First-principles data

Compound, Symmetry, Functional, Hull distance [meV per atom], Crystal binding energy relative to isolated atoms [eV atom⁻¹], DOS at the Fermi level [per eV per atom], γ_bare [mJ/(mol K²)], Density [g/cm3]
MnRh4Zn2Ge (manganese rhodium zinc germanide), P4/mmm, DFT-r2SCAN, 10, 4.52, 0.43, 8.08, 10.3